Calculated properties

Task: estimate the DFT-r2SCAN result for ScTiRh6 [P4/mmm].
Answer: ε$_{1}$ at 633 nm -9.8 and imaginary permittivity ε″ at 633 nm 31

Task: estimate the DFT-r2SCAN result for Sr$_{3}$Pd$_{3}$Sn [Cmcm].
Answer: ε$_{1}$ at 633 nm -4.2 and imaginary permittivity ε″ at 633 nm 10

Task: estimate the r²SCAN+rVV10 result for IrPdBi$_{6}$ [R-3].
Answer: ε$_{1}$ at 633 nm -17 and imaginary permittivity ε″ at 633 nm 24

Q: What does r²SCAN+rVV10 give for Y6ScSe8 [Fm-3m]?
A: The ε$_{1}$ at 633 nm is -0.44 and the imaginary permittivity ε″ at 633 nm is 1.9.